Ca5Ga2Al3Sn (P-6m2) by r²SCAN -> bulk modulus K 48 GPa
InPbIO6 (P312) by MACE-MPA-0 (machine-learned potential) -> Hill-averaged shear modulus G_H 34.00 GPa, VRH Young's modulus 88.10 GPa, stiffness matrix element C11 157.4 GPa, stiffness matrix element C12 83.34 GPa, stiffness matrix element C13 35.62 GPa, stiffness matrix element C33 81.08 GPa
Ga2AsN (P-4m2) by LAK (remark: doubtful: it includes the strain energy of another functional's geometry) -> GaAs–GaN mixing energy (F-43m endmembers as reference) 361.8 meV per atom
CsHgBe2F8 (C2/m) by r²SCAN -> shortest Be–F distance 1.48 Å, shortest Hg–F distance 2.07 Å, shortest Cs–F distance 3.09 Å
CsCdP (P4/nmm) by GGA-PBEsol -> electron band mass 0.26 m0
interface of AlxGa1−xSb (x = 0.125) with GaSb, coherently strained to (001)-oriented InAs0.875P0.125 by HSE06 with spin–orbit coupling -> conduction band step from Al0.125Ga0.875Sb to GaSb -0.068 eV, valence band step from GaSb to Al0.125Ga0.875Sb -0.054 eV, calculated band gap E_g of Al0.125Ga0.875Sb 0.748 eV, calculated band gap E_g of GaSb 0.627 eV
LiAgGa2Se4 (I-4) by GGA-PBEsol -> harmonic mean of the directional hole effective masses 0.369 m0, Hill-averaged shear modulus G_H 18.01 GPa, VRH Young's modulus 47.99 GPa, largest normal-mode wavenumber at the simulation cell's Brillouin-zone center 337.5 cm⁻¹, AgGaSe2–LiGaSe2 mixing energy (I-42d endmembers as reference) -2.230 meV per atom, Hill-averaged Poisson ratio 0.332
CuAlSnSe4 (I-4) by r2SCAN+rVV10 -> rms thermal displacement of Se atoms parallel to c at 298 K 0.109 Å, u_rms of Se perpendicular to c at 298 K 0.104 Å